Simulation summary

We ran r2SCAN on CuZnPtO4 in Imma and found that its absolute local spin moment on Cu including SOC is 0.65 μ_B.